Calculated properties

According to TM, MnFeNiGa [F-43m] has a unit cell volume of 183.5 Å³, a number of atoms in the cell of 16 and a volume per atom of 11.47 Å³. According to LDA, rock-salt strontium monoselenide [Fm-3m, no. 225] has a cell volume of 229.4 Å³ and a number of atoms in the cell of 8. At the r2SCAN+rVV10 level, Cs4CdP2 [C2/m, no. 12] shows a cell volume (14 atoms) of 611.2 Å³. At the r²SCAN level, Ca2Pd2Sn [Fdd2, no. 43] shows a unit cell volume of 927.6 Å³ and a number of formula units Z of 8. At the HSE06+D3 level, yttrium oxide iodide (YOI) [R-3m, no. 166] shows a cell volume V (hexagonal axes) of 425.7 Å³ and a number of formula units Z of 6. At the HSE level, MgCdGa7 [Imm2, no. 44] shows a cell volume (Z = 2) of 341.9 Å³ and a volume per atom of 18.99 Å³. According to optB88-vdW, Pb3Zn2Te5 [R3m, no. 160] has a unit cell volume (hexagonal axes) of 1051 Å³ and a number of atoms in the cell of 30. At the LDA level, Al2GaPAs2 [Imm2, no. 44] shows a unit-cell volume of 257.4 Å³, a number of formula units Z of 2 and a volume per atom of 21.45 Å³. At the r²SCAN level, Hf2TiSi2 [P4/mbm, no. 127] shows a unit cell volume (Z = 2) of 171.7 Å³ and a volume per atom of 17.17 Å³. According to r²SCAN, WO3 [Pbcm] has a conventional cell volume (Z = 4) of 223.3 Å³. According to LDA, B2AsP [P-4m2, no. 115] has a volume of the conventional unit cell of 49.07 Å³ and a number of formula units Z of 1. At the GGA-PBE level, Au3PS4 [Pmn2_1, no. 31] shows a unit cell volume (Z = 2) of 436.5 Å³ and a volume per atom of 27.28 Å³. According to rev-vdW-DF2, PbSnS2 [P21/m] has a cell volume of 205.1 Å³ and a number of formula units Z of 2. At the PET-OMAD-S (machine-learned potential) level, CuInSnTe3Se [P1, no. 1] shows a cell volume (7 atoms) of 210.0 Å³. At the GGA-PBEsol level, Ta2NbW3 [Cmmm] shows a unit cell volume of 395.7 Å³, a number of atoms in the cell of 24 and a volume per atom of 16.49 Å³. According to vdW-DF2, witherite (barium carbonate) has a unit-cell volume (20 atoms) of 323.6 Å³. According to r2SCAN+rVV10, Tm5Zn2Te2 [Cmce] has a volume of the unit cell of 901.8 Å³ and a number of atoms in the cell of 36. According to r2SCAN+U, CuScO3 [R3c, no. 161] has a unit cell volume (hexagonal axes, Z = 6) of 313.5 Å³. According to r2SCAN+U, NiFe(PO4)2 [P2_1/m, no. 11] has a cell volume V (24 atoms) of 263.3 Å³. At the r²SCAN level, La2Fe2Si2C [C2/m] shows a cell volume of 256.9 Å³ and a number of atoms in the cell of 14. According to GGA-PBEsol, LaAu2ZnAl [F222, no. 22] has a cell volume V of 409.6 Å³ and a number of atoms in the cell of 20. At the GGA-PBEsol level, HfTaTi2Si4 [Pmmm, no. 47] shows a cell volume of 122.4 Å³ and a number of formula units Z of 1. At the LDA level, NaSbO2 [C2/c] shows a cell volume V of 230.1 Å³, a number of atoms in the cell of 16 and a volume per atom of 14.38 Å³. According to LDA, Cs2Al2SO3 [R-3m] has a unit cell volume (hexagonal axes) of 471.4 Å³ and a number of atoms in the cell of 24.